{"compound": "titanium disilicide (111) [Fddd] deposited on Li₂PdO₂ (001)", "method": "r2SCAN+rVV10", "remark": "this method failed a lab check: work of separation", "work of separation [J/m²]": 0.98}